Computed values

Compound  Symmetry  Method  Energy of formation [eV/atom]
monoclinic CoMgSc3  P21/m, no. 11  r2SCAN meta-GGA  0.0